First-principles data

At the r2SCAN level, Pd5Se2 (C2/c) shows a lowest principal value of ρe-ph at 300 K from the r2SCAN functional of 92.53 μΩ-cm.